First-principles data

r2SCAN meta-GGA predicts that AlLaNY<sub>2</sub> (P4/mmm, tetragonal) has a states at the Fermi level of 0.41 per eV per atom.

r2SCAN meta-GGA predicts that BaRh<sub>2</sub>Si<sub>2</sub> (Fddd, orthorhombic) has a states at the Fermi level of 0.55 per eV per atom.

r2SCAN meta-GGA predicts that CaIrBO5 (P-1) has a states at the Fermi level of 0.19 per eV per atom.

r2SCAN meta-GGA gives MoRh6Ir2 (C2/m) a states at the Fermi level of 0.91 per eV per atom.

r2SCAN meta-GGA predicts that CaP<sub>2</sub>Pd<sub>2</sub> (I4/mmm, tetragonal) has a states at the Fermi level of 0.35 per eV per atom.

r2SCAN meta-GGA predicts that AuBaGe<sub>2</sub>Pd (P4/nmm, tetragonal) has a states at the Fermi level of 0.51 per eV per atom.

r2SCAN meta-GGA predicts that CoRh<sub>3</sub>V<sub>2</sub> (Cmmm, orthorhombic) has a states at the Fermi level of 0.66 per eV per atom.

r2SCAN meta-GGA gives LaRuPdGe2 (I-4m2) a states at the Fermi level of 0.48 per eV per atom.